Within DFT-PBE, InGa₅N₆ in Pm, No. 6 is found to have a unit cell volume of 149.3 Å³, a number of atoms in the cell of 12 and a volume per atom of 12.44 Å³.
sodium cuprate(III) (NaCuO₂) in Pnma, No. 62 was studied in r2SCAN+U, where its unit cell volume equals 360.3 Å³ and its number of atoms in the cell equals 32.
TmPd₆Cu in Fm-3m, No. 225 was studied in DFT-r2SCAN, where its unit cell volume (Z = 4) equals 496.3 Å³ and its volume per atom equals 15.51 Å³.
wurtzite ZnS in P63mc was studied in r2SCAN+D3(BJ), where its unit cell volume equals 76.71 Å³ and its number of atoms in the cell equals 4.
Within r2SCAN+rVV10, Bi2CrSe4 in C2/m is found to have a unit cell volume of 723.8 Å³, a number of formula units Z of 4 and a volume per atom of 25.85 Å³.
Sr2LaAgHf2Zr2O12 in P1 was studied in DFT-r2SCAN, where its unit cell volume (20 atoms) equals 271.8 Å³.
Ti₄GePN₂ in P-6m2, No. 187 was studied in DFT-r2SCAN, where its unit cell volume (Z = 1) equals 99.76 Å³ and its volume per atom equals 12.47 Å³.
In3HfRh8 in P3m1 was studied in r2SCAN+SOC, where its unit cell volume equals 195.0 Å³ and its number of formula units Z equals 1.